DFT results

Calculations on MgPd3 in P6_3/mmc, no. 194 with r²SCAN yield a real dielectric function ε_1(633 nm) of -5.0 and a dielectric loss factor ε″ at 633 nm wavelength of 19.
With r2SCAN+rVV10, we obtain for BaMn2Bi2 in I4/mmm, no. 139 (at 300 K) a force from third-order IFCs as % of that from second-order IFCs at classical thermal displacements of 23, a four-phonon percentage of the total scattering rate of heat-carrying phonons of 17 and a percentage contribution of tunneling to thermal conductivity of 3.
Calculations on TlPrTe2 in R-3m, no. 166 with HSE (remark: 4f levels left out) yield a theoretical energy gap of 1.11 eV.
Calculations on a sheet of HfSe3 in P21/m (2 layers) with r2SCAN+D3(BJ) yield a cleavage energy of 0.39 J m⁻².
With r2SCAN+U, we obtain for Li2AgCrCl6 in R3, no. 146 a number of 4d electrons per silver atom in filled states of 9.9, an occupied Ag 4d band center relative to the valence band maximum of -1.56 eV, a number of 3d electrons per chromium atom in filled states of 4.4, an occupied Cr 3d band center relative to the valence band maximum of -2.58 eV, a number of 3p electrons per chlorine atom in filled states of 5.6 and an occupied Cl 3p band center relative to the valence band maximum of -2.50 eV.
Calculations on LaPtSi in I4_1md, no. 109 (-1.5% biaxial strain in the (001) plane) with SCAN+rVV10 yield a cell volume per atom of 21.3 Å³ per atom.
With r²SCAN, we obtain for a (001) slab of W5Re2Ge2 in I4/mmm, no. 139 an E_vac − E_F of 4.45 eV.
Calculations on TaCo4Ir in F-43m, no. 216 with r²SCAN yield a Co–Co nearest-neighbor distance of 2.35 Å, a minimum cobalt–iridium bond distance d_min of 2.76 Å and a minimum tantalum–cobalt bond distance d_min of 2.76 Å.
With r²SCAN, we obtain for ZrCuAl2 in P4/mmm an absorption cross section per unit volume of a small sphere in water from 400 to 700 nm of 14 μm²/μm³ and an absorption cross section per unit volume of a small sphere in water from 700 to 1350 nm of 7.4 μm²/μm³.
Calculations on Y2CuGa in P4/mmm, no. 123 with r²SCAN yield a phonon-limited basal-plane resistivity at 300 K of 41.72 μΩ·cm, a phonon-limited electrical resistivity ρ_c at 300 K of 38.19 μΩ·cm, an electron-phonon coupling constant λ of 0.473 and an electron mean free path at 300 K of 4.184 nm.
With r²SCAN, we obtain for YSc3Se6 in P2_1/m, no. 11 a principal component of the electric field gradient at the yttrium site of 1.64 ×10²¹ V/m² and an Y-site field-gradient asymmetry parameter of 0.85.
With r2SCAN+rVV10, we obtain for C14H15NO in P-1 an energy above the convex hull of 143 meV atom⁻¹, an energy of cohesion of 4.97 eV/atom and a density of 1.33 g/cm3.
Calculations on the Au-Fe pair (Au_Si–Fe_i) in diamond cubic elemental silicon with HSE yield a pairing energy (isolated defects minus complex) for E_F at the VBM of 0.62 eV, a pairing energy (isolated defects minus complex) for E_F at midgap of 0.95 eV, a pairing energy (isolated defects minus complex) for E_F at the CBM of 1.02 eV and a pairing energy (isolated defects minus complex) for neutral pair from neutral constituents of 1.11 eV.
Calculations on Te on Al's site in Al2SiTe in I-42d with r2SCAN+rVV10 with HSE06 band edges yield a ZPL for capture of a valence-band hole (initial charge state -1) of 0.89 eV, a lattice relaxation energy for hole capture by the -1 charge state of 0.16 eV, a mean phonon energy E_ph for capture of a hole by the -1 charge state of 24 meV, a HR factor S, lower limit (h⁺ capture, charge state -1) of 6.6, a crossing-point barrier for nonradiative multiphonon hole capture by the center in charge state -1 of 0.82 eV and a peak emission energy E_em for hole capture at charge -1 (if radiative) of 0.73 eV.
Calculations on SrIr6Si4 in P-6m2, no. 187 with r²SCAN yield a bare conduction-electron plasma energy E_p of 3.40 eV, a lowest unscreened intraband plasma energy over electric-field directions of 3.27 eV, a ħω of the lowest plasmon of 20.43 eV, a total solar absorptance of an opaque surface of 48 %, a T_vis of a 10 nm film of 22 % and a hyperbolic window width of 0.00 eV.
With HSE, we obtain for AuAlSTe in I212121 a conduction-band effective mass of 0.15 m_e.
With HSE, we obtain for Al on C's site next to Mg on C's site in C in Fd-3m a spin magnetic moment in the +1 charge state of 2 μ_B, a spin magnetic moment in the 0 charge state of 1 μ_B and a spin magnetic moment in the -1 charge state of 0 μ_B.
With r2SCAN with HSE06 band edges, we obtain for Al on Mg's site in Mg2ZnP2 in P3m1 (site 1a at 0 0 0, in the growth that favours it most) a formation energy in the +1 charge state with the Fermi level at the valence band maximum of -0.66 eV, a formation energy in the 0 charge state with the Fermi level at the valence band maximum of 0.99 eV and a formation energy in the -1 charge state with the Fermi level at the valence band maximum of 3.10 eV.
With GGA-PBEsol, we obtain for ScGa3Al2 in P-3m1, no. 164 a lowest zone-center optical phonon frequency (negative if imaginary) of 86.09 1/cm, a phonon-limited basal-plane resistivity at 300 K of 17.39 μΩ·cm, a phonon-limited electrical resistivity ρ_c at 300 K of 32.78 μΩ·cm, an electron-phonon coupling constant λ of 0.312 and an electron mean free path at 300 K of 12.31 nm.
With r²SCAN, we obtain for ordered Sr0.5Ca0.5SO4 in P-3m1, no. 164 a lowest zone-center optical phonon frequency (negative if imaginary) of -48.76 1/cm.
With r2SCAN on a learned potential's paths, we obtain for Y migration by the interstitial mechanism in rock-salt YN in Fm-3m (charge: 3, path: the easiest) a migration energy of 1.25 eV.
With r2SCAN+rVV10 with HSE06 band edges, we obtain for N on the Se site in ordered Sr0.5Ca0.5Se in P4/nmm, no. 129 (site 2c at 0.25 0.25 0.87) (remark: further charges may be stable) a free-to-bound emission linewidth at 300 K (electron capture in charge state 0) of 0.46 eV.
With r²SCAN, we obtain for Ca2Cu6P5 in I4/mmm, no. 139 a cell volume per atom of 15.0 Å³ per atom.
With r2SCAN+rVV10, we obtain for pyrochlore La2Zr2O7(110) on cubic FeSi(110) a work of separation of 1.05 J m⁻², a d_min (film–substrate) of 1.65 Å and an interfacial dipole shift of -2.10 eV.